DFT results

Compound; Space group; System; Method; Remark; Defect formation enthalpy ΔH_f [eV]
TiIrAl3; Pm-3m; neutral Ir-on-Ti antisite, 30-atom cell, chemical potentials of the pure elements; r2SCAN; -; -0.48
MgAgSn; F-43m; neutral Mg-on-Ag antisite, 24-atom cell, from the pure elements; r2SCAN; -; 0.54
ordered In0.2Ga0.8Sb; R3m; neutral vacant Ga site, lattice site 3a (0 0 0.6), μ_Ga at the Ga-rich limit; r²SCAN+rVV10; ends as Sb on Ga's site beside a vacancy of Sb; 1.57
BaSr15; P4/mmm; neutral Sr vacancy (site 1 of 7), 32-atom cell, Sr-rich; HSE06; doubtful: it includes the strain energy of another functional's geometry; 1.09
ordered In0.25Al0.75N; Cm; neutral vacant N site, lattice site 2a (0.42 0 0.73), μ_N at the N-rich limit; r2SCAN; -; 3.10
Ni4AuGa3; P4/mmm; neutral vacant Ni site, 32-atom cell, chemical potentials of the pure elements; PBEsol; -; 0.49
YNiP; P6_3/mmc; neutral P-on-Ni antisite, 36-atom cell, chemical potentials of the pure elements; r2SCAN; -; 1.37
AgMg2GaS4; I-42m; neutral vacant S site, S-rich chemical potentials; r2SCAN; -; 3.34